Calculated properties

Task: estimate the r²SCAN+rVV10 result for Mg₆ZnIn₂ (P6̄2m).
Answer: cell volume V (9 atoms) 191.2 Å³

Task: estimate the r²SCAN+rVV10 result for SrPbCdCl₆ (P4₂nm).
Answer: conventional cell volume (Z = 2) 541.8 Å³

Task: estimate the DFT-HSE06 result for Cu2SiS3 (Imm2).
Answer: cell volume 213.7 Å³, number of atoms in the cell 12 and volume per atom 17.81 Å³

Task: estimate the DFT-r2SCAN result for Mo₂Tc₅Ge₂ (Cmcm).
Answer: unit cell volume 518.4 Å³ and number of formula units Z 4

Q: What does r²SCAN+rVV10 give for Cs₂Pd₉Pt₄Rh₂Te₃₀ (P3̄)?
A: The unit cell volume is 1368 Å³ and the number of atoms in the cell is 47.

Q: What does DFT-PBEsol give for BaAlBr₆ (Fm3̄m)?
A: The unit cell volume is 1418 Å³ and the number of formula units Z is 4.

Q: What does DFT-r2SCAN give for BaMg₁₁Pd (C2/m)?
A: The volume of the conventional unit cell (26 atoms) is 623.2 Å³.

Q: What does r²SCAN+rVV10 give for pašavaite (Pd₃Pb₂Te₂)?
A: The volume of the conventional unit cell is 330.8 Å³ and the number of atoms in the cell is 14.

Task: estimate the DFT-PBEsol result for Fe₂Co₃ (C2/m).
Answer: cell volume V 107.3 Å³, number of atoms in the cell 10 and volume per atom 10.73 Å³

Task: estimate the DFT-PBEsol result for Pd6AgAu3Sn2 (Cm).
Answer: volume of the conventional unit cell 387.6 Å³, number of atoms in the cell 24 and volume per atom 16.15 Å³

Task: estimate the DFT-r2SCAN result for rock-salt rubidium bromide.
Answer: volume of the unit cell 332.2 Å³, number of formula units Z 4 and volume per atom 41.53 Å³

Task: estimate the DFT-r2SCAN result for Fe2Rh2Pt5 (Fmmm).
Answer: volume of the conventional unit cell 519.8 Å³ and number of atoms in the cell 36

Task: estimate the DFT-r2SCAN result for VP (I41md).
Answer: unit cell volume 105.5 Å³ and number of atoms in the cell 8

Task: estimate the PET-MAD-S 1.6 (machine-learned potential) result for Ra₂YBiO₆ (C2/m).
Answer: unit cell volume 332.0 Å³ and number of formula units Z 2

Task: estimate the r²SCAN+rVV10 result for CsHgBr₃ (Pm3̄m).
Answer: conventional cell volume 171.0 Å³, number of atoms in the cell 5 and volume per atom 34.20 Å³

Task: estimate the DFT (LDA) result for Hf₃VNi₄ (P4/mmm) (remark: doubtful).
Answer: cell volume 112.6 Å³, number of formula units Z 1 and volume per atom 14.07 Å³

Task: estimate the PBE+U result for LiMnSiO4 (P212121).
Answer: conventional cell volume 290.4 Å³, number of formula units Z 4 and volume per atom 10.37 Å³

Task: estimate the HSEsol result for YScPt₄Zn₆ (Immm).
Answer: unit-cell volume (Z = 2) 391.6 Å³

Q: What does optPBE-vdW give for Y₂SeSCl₂ (Pmm2)?
A: The unit cell volume (6 atoms) is 170.3 Å³.

Task: estimate the DFT-r2SCAN result for vanadium aluminum carbide (V₂AlC) (R3̄m).
Answer: unit cell volume (hexagonal axes) 145.1 Å³ and number of atoms in the cell 12

Task: estimate the SCAN+rVV10 result for Nb₂Se₃Te (P6̄m2).
Answer: unit cell volume 281.6 Å³ and number of formula units Z 2

Q: What does DFT-r2SCAN give for WVC (Pna2₁)?
A: The unit cell volume is 140.1 Å³ and the number of formula units Z is 4.

Task: estimate the rVV10 result for WSTe (P3m1).
Answer: volume of the conventional unit cell 66.87 Å³ and number of formula units Z 1

Q: What does DFT-HSE06 give for Sr₂ZnMoO₆ (I4/m)?
A: The volume of the unit cell is 247.7 Å³ and the number of formula units Z is 2.

Task: estimate the DFT-r2SCAN result for NiRuZnAl (Pmmm).
Answer: unit cell volume (Z = 1) 50.12 Å³

Task: estimate the r²SCAN+D3(BJ) result for RhAgCu₂ (Fm3̄m).
Answer: unit cell volume (Z = 4) 210.8 Å³ and volume per atom 13.17 Å³

Task: estimate the HSEsol result for monoclinic silver orthovanadate.
Answer: cell volume V 456.6 Å³, number of formula units Z 4 and volume per atom 14.27 Å³

Q: What does DFT-r2SCAN give for La2Ag3Zn2 (Cmcm)?
A: The cell volume (28 atoms) is 645.4 Å³.

Task: estimate the r²SCAN+U result for FeO (Immm).
Answer: unit cell volume (4 atoms) 40.84 Å³ and volume per atom 10.21 Å³

Task: estimate the GAM result for Sr₄PtPd (P1̄).
Answer: cell volume (6 atoms) 242.8 Å³

Task: estimate the DFT (LDA) result for double perovskite Ba₂YSbO₆ (Fm3̄m).
Answer: unit cell volume 573.6 Å³ and number of atoms in the cell 40

Task: estimate the DFT-PBEsol result for Ir₂PdZn₅ (I4/mmm).
Answer: volume of the conventional unit cell (Z = 2) 215.9 Å³